Computed values

We ran MACE-MPA-0 (machine-learned potential) on ScRh2Ga4 in R-3m, #166 and found that its volume of the conventional unit cell (hexagonal axes) is 345.8 Å³ and its number of formula units Z is 3.
We ran MACE-MPA-0 (machine-learned potential) on InGaSTe in Pm, #6 and found that its unit-cell volume is 247.8 Å³ and its number of formula units Z is 2.
When hexagonal CdS is calculated with PBEsol, the cell volume V is 98.45 Å³ and the number of formula units Z is 2.
We ran r2SCANh on CuInSeS in I2_12_12_1, #24 and found that its volume of the conventional unit cell is 364.3 Å³ and its number of atoms in the cell is 16.
We ran WC on NbAs in I41md and found that its unit-cell volume is 137.8 Å³ and its number of formula units Z is 4.
When CoNi3Si8 in C2/m, #12 is calculated with PBE, the cell volume V (24 atoms) is 320.0 Å³.
We ran r2SCAN+rVV10 on Ca2BeF6 in C2, #5 and found that its volume of the unit cell is 217.6 Å³ and its number of formula units Z is 2.
When TaNb3C2P2 in P3m1, #156 is calculated with r2SCAN+SOC, the cell volume V is 108.9 Å³ and the number of atoms in the cell is 8.
We ran r²SCAN on KGeH3 in P2_1/m, #11 and found that its cell volume is 167.9 Å³ and its number of atoms in the cell is 10.
When GaAlSb2 in R3m, #160 is calculated with PBE, the unit cell volume (hexagonal axes) is 361.6 Å³, the number of atoms in the cell is 12 and the volume per atom is 30.14 Å³.
We ran r2SCAN+U on Cu3HfTa3O11 in R-3c, #167 and found that its cell volume V (hexagonal axes, 108 atoms) is 1285 Å³.
We ran PBEsol on BeNa2SiSe4 in I-4, #82 and found that its unit cell volume (16 atoms) is 368.9 Å³.
We ran MACE-MPA-0 (machine-learned potential) on InGa5NPAs4 in Pmm2, #25 and found that its unit-cell volume (12 atoms) is 260.2 Å³.
When YPd3Bi3 in Cmc21 is calculated with r2SCAN+rVV10, the volume of the unit cell (84 atoms) is 1943 Å³.
When Y4SnAsS2 in P2/m, #10 is calculated with WC, the volume of the conventional unit cell is 188.0 Å³ and the number of formula units Z is 1.
When Ca2YAgSe4 in P2/m is calculated with SCAN, the cell volume (Z = 1) is 200.3 Å³ and the volume per atom is 25.04 Å³.
When RbGaC2O6 in R-3, #148 is calculated with LDA, the volume of the conventional unit cell (hexagonal axes, 30 atoms) is 366.5 Å³ and the volume per atom is 12.22 Å³.
We ran r2SCAN+D3 on Si3H in P-3m1, #164 and found that its unit cell volume (8 atoms) is 142.9 Å³.
When PbCd3S4 in I-42m, #121 is calculated with r²SCAN, the volume of the unit cell is 442.7 Å³, the number of atoms in the cell is 16 and the volume per atom is 27.67 Å³.
When YZnAl in P-3m1, #164 is calculated with LDA, the unit-cell volume (6 atoms) is 117.1 Å³.
When Hg4SiGe3 in R3m, #160 is calculated with PET-OMat-S (machine-learned potential), the volume of the unit cell (hexagonal axes) is 666.4 Å³ and the number of formula units Z is 3.
When BaGa5 in P6/mmm, #191 is calculated with PET-OMAD-S (machine-learned potential), the unit-cell volume (Z = 1) is 130.9 Å³ and the volume per atom is 21.82 Å³.
We ran PBEsol on Pt2SO in Fmmm, #69 and found that its cell volume V (32 atoms) is 489.6 Å³.
We ran r²SCAN on Hf5Ru4In in P4/mmm and found that its unit cell volume (10 atoms) is 179.4 Å³.